With r2SCAN, we obtain for WNi2Rh6 (C2/m, No. 12) an enthalpy of formation of -0.1 eV per atom.
With LDA, we obtain for Ti3Te5Se (P31m) (remark: doubtful: it includes the strain energy of another functional's geometry) an enthalpy of formation of -0.8 eV per atom.
With r2SCAN+U+rVV10, we obtain for VI2Br (Amm2, No. 38) an enthalpy of formation of -0.7 eV per atom.
Calculations on LiIn3Cl4 (Pmn21) with r2SCAN+rVV10 yield an enthalpy of formation of -1.2 eV per atom.
With PBEsol, we obtain for InAl4PAs4 (R3m, No. 160) an enthalpy of formation of -0.4 eV per atom.
Calculations on Sr2CaSnN (P4/mmm, No. 123) with r2SCAN+rVV10 yield an enthalpy of formation of -0.9 eV per atom.
With r2SCAN, we obtain for BaSc2F8 (C2/m, No. 12) an enthalpy of formation of -4.3 eV per atom.
With HSE06, we obtain for monoclinic magnesium tungstate an enthalpy of formation of -2.5 eV per atom. Measurements on it find a formation enthalpy of -1517 kJ/mol (298 K).
Calculations on Sr2Mg7 (R-3m, No. 166) with r2SCAN yield an enthalpy of formation of -0.1 eV per atom.
Calculations on YCuAg (C2/m, No. 12) with r2SCAN yield an enthalpy of formation of -0.3 eV per atom.
Calculations on LiAmTiO4 (P4/nmm, No. 129) with r2SCAN yield an enthalpy of formation of -3.1 eV per atom.
Calculations on Mo5N6 (P63/mcm, No. 193) with r2SCAN yield an enthalpy of formation of -0.6 eV per atom.